Simulation summary

Crystal & Space group & Theory & Remark & Result \\
\hline
Rh$_3$Ni$_2$Cr$_3$ & Immm & r²SCAN & - & volume of the unit cell 203.8 Å³; number of formula units Z 2; volume per atom 12.74 Å³ \\
GaCo$_3$C & Pm$\bar{3}$m & MACE-MPA-0 (machine-learned potential) & - & volume of the unit cell (5 atoms) 52.10 Å³ \\
IrSeBr & Pmn2$_1$ & r2SCAN+rVV10 & - & volume of the unit cell (6 atoms) 126.5 Å³ \\
Pd$_2$Ba$_5$Sb & I4/mcm & r²SCAN & - & unit cell volume 1194 Å³; number of formula units Z 4 \\
GaInPAs & P3m1 & PBE & - & cell volume V 301.8 Å³; number of formula units Z 3 \\
CdCu5O6 & Cm & MACE-MPA-0 (machine-learned potential) & - & unit cell volume 294.9 Å³; number of atoms in the cell 24; volume per atom 12.29 Å³ \\
ZnNa$_2$SiSe$_4$ & I$\bar{4}$ & SCAN+rVV10 & - & unit-cell volume (Z = 2) 397.6 Å³ \\
AlSc$_2$CuO$_5$ & P3m1 & rev-vdW-DF2 & - & cell volume (Z = 1) 105.3 Å³ \\
Fe3Al & Pm-3n & LDA & - & volume of the unit cell (8 atoms) 88.73 Å³ \\
MgHgSi2P4 & I-4 & r2SCAN+rVV10 & - & unit cell volume (16 atoms) 333.1 Å³; volume per atom 20.82 Å³ \\
MoWMg$_2$ & P4mm & WC & - & unit cell volume 72.35 Å³; number of formula units Z 1 \\
NiPt$_2$CoGe$_4$ & Pm & MACE-MPA-0 (machine-learned potential) & - & volume of the conventional unit cell 121.5 Å³; number of atoms in the cell 8 \\
Sr2CoGaO5 & Cc & r2SCAN+U & - & unit cell volume (36 atoms) 483.1 Å³ \\
RaCrO4 & I41/amd & r2SCAN+U & - & volume of the unit cell (24 atoms) 396.0 Å³ \\
Sm$_2$H$_4$Se & R$\bar{3}$m & HSE06+D3 & - & volume of the conventional unit cell (hexagonal axes) 269.8 Å³; number of atoms in the cell 21 \\
AgPuF6 & P-31c, #163 & r²SCAN & - & unit cell volume (16 atoms) 289.1 Å³; volume per atom 18.07 Å³ \\
Pt$_6$FeMn & P4/mmm & PET-OMat-S (machine-learned potential) & - & unit cell volume (Z = 1) 120.2 Å³ \\
α-quartz SiO$_2$ & P3$_2$21 & PBEsol & - & unit-cell volume (Z = 3) 115.5 Å³ \\
EuPo & Fm-3m & PBEsol & - & cell volume (8 atoms) 282.9 Å³ \\
Sr4CaS5 & I4/mmm & HSE06 & - & cell volume V 533.3 Å³; number of formula units Z 2; volume per atom 26.67 Å³ \\
In & R$\bar{3}$m & PBE+rVV10L & doubtful: it relaxed to a cell whose proportions differ from the given one's by over 8% & conventional cell volume (hexagonal axes, 3 atoms) 80.62 Å³ \\
InPdTi & Cmcm & PBEsol & - & cell volume V (Z = 4) 202.7 Å³; volume per atom 16.89 Å³ \\
Cr$_3$Co$_2$LuS$_8$ & R$\bar{3}$m & r²SCAN & - & volume of the conventional unit cell (hexagonal axes) 774.9 Å³; number of formula units Z 3 \\
NiFe$_4$Hf & F$\bar{4}$3m & HSE06 & - & cell volume 331.0 Å³; number of atoms in the cell 24 \\
Ti6In6P2N & C2/m & PET-OMAD-S (machine-learned potential) & - & unit cell volume (30 atoms) 551.2 Å³; volume per atom 18.37 Å³ \\
InPd$_2$La & P6$_3$/mmc & r²SCAN & - & cell volume V (Z = 2) 176.8 Å³ \\
GaIn$_4$BN$_6$ & P3 & PBEsol & - & cell volume V 153.1 Å³; number of formula units Z 1 \\
Mg2C3 & Pnnm & r²SCAN & - & unit-cell volume 125.3 Å³; number of atoms in the cell 10 \\
Ta3NbCr8 & P3m1 & PBEsol & - & volume of the unit cell 161.7 Å³; number of formula units Z 1 \\
Mg3Fe8Cr(SO4)8F8 & P-1 & r2SCAN+U & - & volume of the conventional unit cell (Z = 1) 735.0 Å³ \\
Mg2PdPt & P21 & r²SCAN & - & unit cell volume (Z = 2) 128.9 Å³ \\
CdLuGe & P6$_3$mc & r²SCAN & - & volume of the unit cell 126.5 Å³; number of atoms in the cell 6 \\